- NiV$_3$B$_5$ (space group Cmcm, no. 63): r2SCAN meta-GGA volume of the conventional unit cell (36 atoms) 299.2 Å³